Simulation summary

orthorhombic BaYAgTe3 (space group Cmcm, orthorhombic), Co_Y center by r2SCAN+rVV10 with HSE06 band edges (remark: further charges may be stable) -> emission FWHM at 300 K for hole capture in charge state -2 0.35 eV
MgO (space group Fm-3m), Na on Mg's site by DD-RSH-CAM (remark: further charges may be stable) -> PL FWHM (300 K, electron capture, initial charge 0) 0.82 eV
La2CuGaSe5 (space group Cmc21), F on Se's site, site 4a at 0 0.31 0.34 by r2SCAN+rVV10 with HSE06 band edges -> emission FWHM at 300 K for hole capture in charge state -1 0.43 eV
triclinic Bi25GaO39 (space group P1, triclinic), Ga_Bi center, 1a site at (0.25, 0.07, 0.58) by r2SCAN with HSE06 band edges (remark: further charges may be stable) -> emission FWHM at 300 K for hole capture in charge state -2 0.54 eV
tetragonal AgCuZnSiTe4 (space group I-4, tetragonal), P_Si center by r2SCAN+rVV10 with HSE06 band edges -> PL FWHM (300 K, electron capture, initial charge +1) 0.21 eV
tetragonal MgCdSe2 (space group P-4m2, tetragonal), Li_Mg center by r2SCAN+rVV10 with HSE06 band edges (remark: further charges may be stable) -> PL FWHM (300 K, electron capture, initial charge 0) 0.38 eV
orthorhombic LiNb6Cl19 (space group Pmma, orthorhombic), O_Cl center, Wyckoff position 4j (0.05, 0.5, 0.34) by r2SCAN+rVV10 with HSE06 band edges -> emission FWHM at 300 K for hole capture in charge state -1 0.32 eV
Ba2LaBiO6 (space group C2/m), Sn on Bi's site by r2SCAN with HSE06 band edges -> PL FWHM (300 K, electron capture, initial charge 0) 0.64 eV
double perovskite Ba2MgWO6, Co_Mg center by r2SCAN with HSE06 band edges (remark: further charges may be stable) -> PL FWHM (300 K, electron capture, initial charge +1) 0.62 eV
triclinic La2Si2O7 (space group P1, triclinic), V_La center, 1a site at (0.06, 0.53, 0.48) by r2SCAN with HSE06 band edges -> PL FWHM (300 K, electron capture, initial charge -2) 0.81 eV
monoclinic TiSnO3 (space group P21/m, monoclinic), V_O center, Wyckoff 2e, x = 0.81, y = 0.25, z = 0.33 by r2SCAN+rVV10 with HSE06 band edges -> PL FWHM (300 K, electron capture, initial charge +2) 0.52 eV
wurtzite GaP (space group P63mc, hexagonal), V_P center by r2SCAN with HSE06 band edges (remark: further charges may be stable) -> PL FWHM (300 K, electron capture, initial charge +1) 0.32 eV